DFT results

Q: What does r²SCAN+rVV10 give for C20H8Br2Mn2O8S2 in P-1?
A: The volume of the unit cell is 545.4 Å³ and the number of atoms in the cell is 42.

Q: What does GGA-PBEsol give for ZrTaPtZn in P4mm?
A: The unit cell volume is 67.87 Å³, the number of atoms in the cell is 4 and the volume per atom is 16.97 Å³.

Q: What does PET-MAD-S 1.6 (machine-learned potential) give for ZrVSn in P4/nmm?
A: The unit cell volume (Z = 2) is 118.6 Å³.

Q: What does SevenNet-l3i5 (machine-learned potential) give for Cu2CdS4 in I41/a (remark: doubtful: it relaxed to a cell whose proportions differ from the given one's by over 8%)?
A: The volume of the unit cell is 529.5 Å³, the number of atoms in the cell is 28 and the volume per atom is 18.91 Å³.

Task: estimate the r²SCAN result for Ta3Nb3Ir2 in R32.
Answer: unit-cell volume (hexagonal axes) 408.5 Å³ and number of formula units Z 3

Q: What does r²SCAN give for TiNb2Si6 in C222?
A: The volume of the conventional unit cell is 258.7 Å³ and the number of formula units Z is 2.

Task: estimate the LDA result for KCdSb in P4/nmm.
Answer: unit cell volume (6 atoms) 177.1 Å³

Task: estimate the rVV10 result for MoSeTe in P-6m2.
Answer: volume of the unit cell (Z = 2) 142.9 Å³

Q: What does r²SCAN give for CeRhCd2 in Cmcm?
A: The volume of the unit cell (Z = 4) is 354.7 Å³.

Q: What does r²SCAN give for Ti3TaN in Pm-3m?
A: The unit cell volume is 72.20 Å³, the number of formula units Z is 1 and the volume per atom is 14.44 Å³.

Task: estimate the GAM result for Co8RhPt in P4/m.
Answer: unit cell volume (Z = 1) 120.7 Å³

Task: estimate the r²SCAN result for Y9Mg4Co in P63/mmc.
Answer: unit cell volume 793.2 Å³ and number of atoms in the cell 28

Q: What does PET-OMat-S (machine-learned potential) give for K4BeSb2 in R-3m?
A: The unit cell volume (hexagonal axes) is 867.3 Å³, the number of atoms in the cell is 21 and the volume per atom is 41.30 Å³.

Task: estimate the r²SCAN result for Na3Ga5S6 in C2/m.
Answer: cell volume (Z = 2) 604.0 Å³ and volume per atom 21.57 Å³

Task: estimate the GGA-PBEsol result for Cd3Zn2S3Te2 in I-4m2.
Answer: volume of the unit cell 516.9 Å³ and number of atoms in the cell 20

Q: What does GGA-PBE give for PbGePBi in R3m?
A: The unit cell volume (hexagonal axes) is 384.1 Å³ and the number of formula units Z is 3.

Q: What does optB86b-vdW give for YSBr in Pmmn?
A: The unit-cell volume is 173.7 Å³ and the number of formula units Z is 2.

Q: What does GGA-PBEsol give for BiCuHfS4 in Imma?
A: The volume of the conventional unit cell (28 atoms) is 600.0 Å³.

Q: What does r²SCAN give for V3ON3 in I-4?
A: The unit cell volume (56 atoms) is 544.9 Å³ and the volume per atom is 9.730 Å³.

Q: What does HSE06+D3(BJ) give for NbSnSSe3 in P3m1?
A: The cell volume is 128.0 Å³ and the number of atoms in the cell is 6.

Task: estimate the r²SCAN result for Ca2Y2O5 in Pnma.
Answer: volume of the conventional unit cell (Z = 4) 500.8 Å³

Q: What does rev-vdW-DF2 give for Hf2SnS6 in P-1?
A: The volume of the unit cell (Z = 1) is 204.2 Å³ and the volume per atom is 22.69 Å³.

Q: What does PBEsol+D3(BJ) give for GeH3Br in Cmc21?
A: The unit-cell volume (Z = 4) is 299.4 Å³.

Task: estimate the PET-OMAD-S (machine-learned potential) result for antifluorite Mg2C.
Answer: unit-cell volume (12 atoms) 160.0 Å³